r²SCAN run on YTeH (space group P-6m2) finished: orientationally averaged effective hole mass (harmonic average) = 0.217 m_0